{"compound": "NiPtSi2", "space_group": "P2_1/m", "method": "DFT (r2SCAN)", "unit-cell volume (8 atoms) [Å³]": 108.2}
{"compound": "CaGeF6", "space_group": "P312", "method": "DFT (r2SCAN)", "unit-cell volume [Å³]": 108.4, "number of atoms in the cell": 8}
{"compound": "Eu3LuHg2Cd2", "space_group": "P-4m2", "method": "DFT-PBE", "unit-cell volume [Å³]": 226.4, "number of atoms in the cell": 8, "volume per atom [Å³]": 28.30}
{"compound": "SiSb", "space_group": "P63/mmc", "method": "PET-OMat-S (machine-learned potential)", "unit-cell volume [Å³]": 107.8, "number of formula units Z": 2}